Calculated properties

AFQMC on cohesion (with the RPA's size correction) gives PbSnTe2 (space group P4/mmm) an AFQMC atomization energy per atom of 3.22 eV atom⁻¹ and a ratio of the correlation contribution to the total cohesive energy of 63 %.
AFQMC on cohesion (with the RPA's size correction) predicts that rhombohedral MgBe₆C₂N₂ (space group R3̄m) has an AFQMC atomization energy per atom of 4.94 eV atom⁻¹ and a ratio of the correlation contribution to the total cohesive energy of 28 %.
AFQMC on cohesion (with the RPA's size correction) predicts that tetragonal Li₂BeGeO₄ (space group I4̄) has an AFQMC atomization energy per atom of 5.15 eV atom⁻¹ and a ratio of the correlation contribution to the total cohesive energy of 32 %.
AFQMC on cohesion (with the RPA's size correction) gives tetragonal ordered AlAs₀.₅P₀.₅ (space group I4̄2d) an AFQMC atomization energy per atom of 4.10 eV atom⁻¹ and a ratio of the correlation contribution to the total cohesive energy of 39 %.
AFQMC on cohesion (with the RPA's size correction) predicts that monoclinic LiSbS₂ (space group C2/c) has an AFQMC atomization energy per atom of 3.378 eV atom⁻¹ and a ratio of the correlation contribution to the total cohesive energy of 52 %.